First-principles data

1. rutile TiO$_{2}$ (space group P4$_{2}$/mnm): DFT (r2SCAN) self-trapped electron level depth 0.72 eV, self-trapping energy E$_{ST}$ for electrons 0.10 eV, energy gain from electron self-localization on a metal or metalloid atom 0.10 eV
2. AuSn$_{2}$Te (gold tin telluride) (space group R$\bar{3}$m): r2SCAN+rVV10 imaginary part of the interband dielectric function at 0.5 eV 57, imaginary part of the interband dielectric function at 0.75 eV 42, imaginary part of the interband dielectric function at 1 eV 54, imaginary part of the interband dielectric function at 1.25 eV 52, imaginary part of the interband dielectric function at 1.5 eV 37, imaginary part of the interband dielectric function at 2 eV 24